BaPd2Ga (space group R-3m), -1% biaxial strain in the (0001) plane by PBEsol+DMFT => γ 4.624 mJ/(mol K²)
tetragonal YCuCoP₂ (space group I4̄m2, No. 119) by PBEsol+DMFT => γ 4.755 mJ/(mol K²)
orthorhombic NbNiSi (space group Imma, No. 74) by PBEsol+DMFT => γ 5.403 mJ/(mol K²)
tetragonal BaPbCoGe₂ (space group I4mm, No. 107) by PBEsol+DMFT => γ 9.515 mJ/(mol K²)
rhombohedral Ti₂In₂N (space group R3̄m, No. 166) by PBEsol+DMFT => γ 8.450 mJ/(mol K²)
monoclinic Sr₂CaFe₃Si₆ (space group C2/m, No. 12) by PBEsol+DMFT => γ 24.71 mJ/(mol K²)
cubic Re₂CoGa (space group F4̄3m, No. 216), constrained to the Mn₂CoGa lattice by PBEsol+DMFT => γ 24.068 mJ/(mol K²)
HfTa₂Mn₃, thin film exposing the (110) face, approximately 9 Å thick, with Re on the outermost Mn sites by PBEsol+DMFT => γ 13.734 mJ/(mol K²)
orthorhombic TiCoCu₂ (space group Fmmm, No. 69) by PBEsol+DMFT => γ 4.088 mJ/(mol K²)
tetragonal LaCoSb₂(100) slab (space group P4/nmm, No. 129), 6.5 Å slab by PBEsol+DMFT => γ 17.856 mJ/(mol K²)
hexagonal AuNiO₂ (space group P6₃/mmc, No. 194), constrained to the AuRhO₂ lattice by PBEsol+DMFT => γ 25.912 mJ/(mol K²)
LaRh3Al2 (space group P6/mmm) by PBEsol+DMFT => γ 8.154 mJ/(mol K²)
tetragonal YTi₂N₃ (space group I4/mmm, No. 139) by PBEsol+DMFT => γ 6.828 mJ/(mol K²)
orthorhombic Nb₂RhAu₂(001) slab (space group Immm, No. 71), 14.3 Å slab by PBEsol+DMFT => γ 12.585 mJ/(mol K²)
orthorhombic Ta₃WCo₂ (space group Fmm2, No. 42), biaxially strained by -0.75% in the (001) plane by PBEsol+DMFT => γ 12.918 mJ/(mol K²)
SmNi2Si2 (space group I4/mmm) by PBEsol+DMFT => γ 8.990 mJ/(mol K²)